Simulation summary

Within r²SCAN, MgGaRhO4 (Imma, no. 74) (at T = 300 K) is found to have a cubic forces at classical thermal displacements percent of harmonic of 16, a four phonon percent of heat carrying phonons scattering of 3 and a tunnelling percent of conductivity of 1.
Within r²SCAN, AgMg(CO3)2 (P-1, no. 2) (at T = 300 K) is found to have a cubic forces at classical thermal displacements percent of harmonic of 14, a four phonon percent of heat carrying phonons scattering of 11 and a tunnelling percent of conductivity of 4.